{"compound": "ScFeSb (scandium iron antimonide)", "space_group": "P6_3mc, No. 186", "method": "PBEsol+DMFT", "electronic specific heat coefficient Cel/T [mJ/(mol K²)]": 33.63}
{"compound": "V2MoS8 (vanadium molybdenum sulfide)", "space_group": "Cmm2, No. 35", "system": "under an applied pressure of 0.5 GPa", "method": "PBEsol+DMFT", "electronic specific heat coefficient Cel/T [mJ/(mol K²)]": 12.39}
{"compound": "Ta2NbB6 (tantalum niobium boride)", "space_group": "R-3m, No. 166", "method": "PBEsol+DMFT", "electronic specific heat coefficient Cel/T [mJ/(mol K²)]": 7.461}
{"compound": "intermetallic V3Fe", "space_group": "Pm-3n, No. 223", "method": "PBEsol+DMFT", "electronic specific heat coefficient Cel/T [mJ/(mol K²)]": 11.232}
{"compound": "Pd2Au3NiIn3", "space_group": "P-62m", "system": "at 5 GPa", "method": "PBEsol+DMFT", "electronic specific heat coefficient Cel/T [mJ/(mol K²)]": 12.483}
{"compound": "intermetallic Ti2MoCu", "space_group": "Fm-3m, No. 225", "system": "(110) face, 4.3 Å thick layer", "method": "PBEsol+DMFT", "electronic specific heat coefficient Cel/T [mJ/(mol K²)]": 18.312}
{"compound": "TiVN (titanium vanadium nitride)", "space_group": "P4/nmm, No. 129", "method": "PBEsol+DMFT", "electronic specific heat coefficient Cel/T [mJ/(mol K²)]": 4.971}
{"compound": "ZrTi2O (zirconium titanium oxide)", "space_group": "Cmmm, No. 65", "method": "PBEsol+DMFT", "electronic specific heat coefficient Cel/T [mJ/(mol K²)]": 7.728}
{"compound": "TaNbVN3 (tantalum niobium vanadium nitride)", "space_group": "Amm2, No. 38", "method": "PBEsol+DMFT", "electronic specific heat coefficient Cel/T [mJ/(mol K²)]": 1.062}
{"compound": "intermetallic PtPdPb4", "space_group": "P4/mmm, No. 123", "method": "PBEsol+DMFT", "electronic specific heat coefficient Cel/T [mJ/(mol K²)]": 7.572}
{"compound": "intermetallic TiAl2", "space_group": "Cmcm, No. 63", "method": "PBEsol+DMFT", "electronic specific heat coefficient Cel/T [mJ/(mol K²)]": 6.393}
{"compound": "Zr2CrMnFe2", "space_group": "C2/m", "method": "PBEsol+DMFT", "electronic specific heat coefficient Cel/T [mJ/(mol K²)]": 74.58}
{"compound": "Heusler TiFe2Sn", "space_group": "Fm-3m", "method": "PBEsol+DMFT", "electronic specific heat coefficient Cel/T [mJ/(mol K²)]": 1.428}
{"compound": "LaFe2Si (lanthanum iron silicide)", "space_group": "R-3m, No. 166", "system": "(11-20) face, 8.1 Å thick layer", "method": "PBEsol+DMFT", "electronic specific heat coefficient Cel/T [mJ/(mol K²)]": 70.72}
{"compound": "intermetallic V2Pt3", "space_group": "Immm, No. 71", "system": "under an applied pressure of 6 GPa", "method": "PBEsol+DMFT", "electronic specific heat coefficient Cel/T [mJ/(mol K²)]": 12.985}
{"compound": "Co6AlGaSi4 (cobalt aluminum gallium silicide)", "space_group": "P6/mmm, No. 191", "method": "PBEsol+DMFT", "electronic specific heat coefficient Cel/T [mJ/(mol K²)]": 34.44}